Zn2GeSiAs4 (I-4) | DFT (r2SCAN) (remark: signs depend on the cell's orientation) | electrons' part of the Pockels coefficient (r63): -3.97 pm/V | electrons' part of the Pockels coefficient (r41): -3.86 pm/V | electrons' part of the Pockels coefficient (r51): 0.23 pm/V | electrons' part of the Pockels coefficient (r13): 0.24 pm/V
lithium niobite (R3m, no. 160) | DFT (r2SCAN) (remark: signs depend on the cell's orientation) | electrons' part of the Pockels coefficient (r22): 2.48 pm/V | electrons' part of the Pockels coefficient (r33): -0.71 pm/V | electrons' part of the Pockels coefficient (r51): -0.03 pm/V | electrons' part of the Pockels coefficient (r13): -0.01 pm/V
Mg2CdZn2S5 (I-4m2) | DFT (r2SCAN) (remark: signs depend on the cell's orientation) | electrons' part of the Pockels coefficient (r51): 1.08 pm/V | electrons' part of the Pockels coefficient (r13): 1.06 pm/V
CuBO2 (I-42d, no. 122) | DFT (r2SCAN) (remark: signs depend on the cell's orientation) | electrons' part of the Pockels coefficient (r63): 0.43 pm/V | electrons' part of the Pockels coefficient (r41): 0.42 pm/V